Simulation summary

a-SiO2/largely crystalline HfO2 stack with a dipole layer of 75% Ta/25% Zr oxide by r²SCAN with HSE06's opening (remark: a learned potential made the glass) => theoretical slab band gap 4.829 eV
Ba3NF3 [P21/m], S on F's site, site 2e at 0.65 0.25 0.61 by r²SCAN with HSE06 band edges (remark: further charges may be stable) => acceptor level (-/0) above E_v 0.73 eV, acceptor level (-/0) below E_c 1.54 eV
AlGe4Pd3Sr2 [No. 115] by r²SCAN => σ_abs/V for a small spherical nanoparticle in water at λ = 400–700 nm 26 μm²/μm³, σ_abs/V for a small spherical nanoparticle in water at λ = 700–1350 nm 6.1 μm²/μm³
BaCuIrZn [No. 160] by r²SCAN => spectral width of the indefinite-permittivity range 0.00 eV, average interband contribution to Im(ε) in the 800–2500 nm range 19
TiSi [Cmmm], (100) surface, 16.2 Å film by rVV10 (remark: doubtful) => D(E) averaged from about 0.2 eV below to about 0.2 eV above E_F 0.630 states/eV per atom
melt-quenched amorphous zinc boron germanium silicon oxide (Zn0.4B0.24Ge0.18Si0.18O1.48) by r²SCAN+rVV10 (remark: a learned potential made the glass) => electronic contribution to the dielectric constant 2.90, static dielectric constant ε_0 7.85
Au3Bi4La3 [No. 220], vacancy on the Bi sublattice (V(Bi)), defect formation energy minimized over growth conditions by r²SCAN+rVV10 with HSE06 band edges => charge-state +1 formation energy (E_F at the VB maximum) 1.49 eV, charge-state 0 formation energy (E_F at the VB maximum) 1.97 eV, charge-state -1 formation energy (E_F at the VB maximum) 2.54 eV, charge-state -2 formation energy (E_F at the VB maximum) 3.35 eV, charge-state -3 formation energy (E_F at the VB maximum) 4.25 eV
Pt2S3Se3Ta [No. 156], neutral vacancy on the Ta sublattice (V(Ta)), 36-atom supercell, elemental reference states by optB88-vdW (remark: doubtful: it includes the strain energy of another functional's geometry) => ΔE_f 3.1 eV
In0.4375Ga0.5625Sb/MgTe interface, strained to CdSe0.25Te0.75 (110) by HSE06+SOC (remark: a layer has next to no gap; this method failed a lab check: barrier for electrons) => conduction-band offset (MgTe minus In0.4375Ga0.5625Sb) 1.462 eV
Co2Fe [No. 123] by r²SCAN => spectral width of the indefinite-permittivity range 0.00 eV, average interband contribution to Im(ε) in the 800–2500 nm range 17
AsLa4SbTe2 [No. 10] by r²SCAN+rVV10 => barycentre of the filled part of the Sb 5p band referenced to the Fermi energy -2.42 eV, electron occupation of the 4s subshell per arsenic atom 1.5, barycentre of the filled part of the As 4s band referenced to the Fermi energy -10.60 eV, electron occupation of the 4p subshell per arsenic atom 3.8, barycentre of the filled part of the As 4p band referenced to the Fermi energy -2.62 eV, electron occupation of the 5s subshell per tellurium atom 1.6
tetragonal InGaP2(001) [zincblende (100)] covered by cubic InP(100), lattice match 4 by r²SCAN+rVV10 => minimum film–substrate interatomic distance 2.38 Å